Simulation summary

Crystal	Space group	System	Method	Remark	Result
FeNi12Zn3	P4/mmm	-	r2SCAN+SOC	-	spin-only magnetisation 0.62 T
(0001) Ni2Te4Br surface	R-3m	NM calculation	r2SCAN+rVV10	-	work function φ 4.60 eV
CoPSe	Pbca	(010) surface, ending in Se over CoP	r2SCAN meta-GGA	-	surface energy 1.09 J m-2
Ba3Ga2Al4	P-6m2	-	r2SCAN meta-GGA	metallic, and in good metals electrons carry most of the heat	bulk/shear modulus ratio 1.42; longitudinal sound velocity 4.34 km/s; shear sound velocity 2.62 km/s; average sound velocity 2.89 km/s; T_Debye 276 K; lower limit of lattice thermal conductivity 0.55 W/m·K
BaMg3Sn2	C2/m	-	HSE06+SOC	-	thermoelectric power of the undoped crystal along its least conducting principal axis at 300 K 9 μV/K; thermoelectric power of the undoped crystal along its least conducting principal axis at 600 K 2 μV/K; thermoelectric power of the undoped crystal along its least conducting principal axis at 900 K 29 μV/K
MgZnSn2As4	I-4	Mg on Sn's site, site 2d at 0 0.5 0.75	r2SCAN+rVV10 with HSE06 band edges	further charges may be stable	(2−/1−) level relative to the valence band maximum 0.32 eV; (2−/1−) level's depth below the conduction band minimum 0.65 eV
bismuth metasilicate	C2/c	conduction electrons	r2SCAN+SOC	-	maximum PF/τ at 300 K 6.6 ×10¹⁰ W/(m K² s); maximum PF/τ at 600 K 9.0 ×10¹⁰ W/(m K² s); maximum PF/τ at 900 K 10 ×10¹⁰ W/(m K² s)
Na2Au3Bi5	Cmc2_1	-	r2SCAN+rVV10	-	bulk elastic modulus 55 GPa
Ba4SnAs4	P4_2/nmc	-	r2SCAN+rVV10	-	elastic tensor component C11 63.7 GPa; elastic tensor component C12 33.4 GPa; elastic tensor component C13 25.3 GPa; elastic tensor component C33 62.9 GPa; elastic tensor component C44 16.5 GPa; elastic tensor component C66 31.1 GPa
Sr2ZnScO5	Cmc2_1	-	r2SCAN meta-GGA	-	μ_Zn 0.08 μB
Ga7P3As2Sb2	P1	neutral vacancy on the gallium sublattice (site 1 of 7), 28-atom cell, chemical potentials of the pure elements	r2SCAN+D3(BJ)-ATM+SOC	doubtful: it includes the strain energy of another functional's geometry	energy of formation 2.74 eV
NaLa2InSe4	P2/m	-	HSE06 hybrid DFT	-	calculated smallest direct band-gap energy E_g,dir 1.58 eV; calculated SOC-corrected band gap 1.14 eV